Simulation summary

Calculations on Fm-3m LaSb(100) on P2/c MgWO4(11-1) with r2SCAN+rVV10 with HSE06 band edges (remark: this method failed a lab check: a barrier's change between two metals on one substrate) yield an electron barrier of 0.31 eV and a hole barrier of 4.50 eV.